Computed values

When K2PbTa2O7 (space group I4/mmm) is calculated with r²SCAN, the cell volume V is 347.6 Å³ and the number of formula units Z is 2.

When RhCu2O2F (space group No. 12) is calculated with r²SCAN, the cell volume V (Z = 4) is 292.8 Å³ and the volume per atom is 12.20 Å³.

When NiZnSiO4 (space group No. 63) is calculated with r²SCAN+U, the cell volume V is 284.5 Å³, the number of atoms in the cell is 28 and the volume per atom is 10.16 Å³.

We ran HSEsol on Cs2ZnTiS4 (space group Fddd) and found that its cell volume V (64 atoms) is 1947 Å³.

When Ni2Nd3B2N3 (space group No. 139) is calculated with GGA-PBE, the cell volume V is 270.0 Å³ and the number of formula units Z is 2.

When CuSrF4 (space group No. 140) is calculated with r²SCAN+U, the cell volume V (Z = 4) is 339.1 Å³ and the volume per atom is 14.13 Å³.

We ran HSE12s on CoNb5 (space group No. 10) (remark: doubtful: the cell isn't fully relaxed) and found that its cell volume V (6 atoms) is 99.14 Å³.

We ran BLYP on elpasolite Cs2NaYBr6 (space group Fm-3m) and found that its cell volume V (Z = 4) is 1548 Å³.

When wilkmanite (Ni3Se4) is calculated with GGA-PBEsol, the cell volume V is 223.7 Å³ and the number of atoms in the cell is 14.

When BiNaF4 (space group No. 31) is calculated with HSE, the cell volume V is 167.9 Å³ and the number of formula units Z is 2.

We ran r²SCAN on Al2PAs (space group No. 31) and found that its cell volume V is 173.4 Å³ and its number of formula units Z is 2.

We ran r²SCAN on Ir3Mn (space group No. 194) and found that its cell volume V (Z = 2) is 111.2 Å³.

When HgCd3Se4 (space group No. 25) is calculated with r²SCAN, the cell volume V is 232.8 Å³, the number of formula units Z is 1 and the volume per atom is 29.10 Å³.

When AgV5O8 (space group Pmna) is calculated with PBE+U, the cell volume V (28 atoms) is 332.1 Å³ and the volume per atom is 11.86 Å³.

We ran rev-vdW-DF2 on CdPt2Sr2 (space group No. 71) and found that its cell volume V is 251.5 Å³, its number of atoms in the cell is 10 and its volume per atom is 25.15 Å³.

When RbNaZnS2 (space group C2/c) is calculated with SevenNet-0 (machine-learned potential), the cell volume V is 523.5 Å³, the number of atoms in the cell is 20 and the volume per atom is 26.17 Å³.